At the HSEsol level, RbZnP (space group P6_3/mmc, No. 194) shows a unit cell volume (6 atoms) of 153.3 Å³ and a volume per atom of 25.55 Å³.